DFT results

Within DFT (r2SCAN), SrTlNiF6 [P-31c] is found to have a net moment of 0.00 μB/formula unit.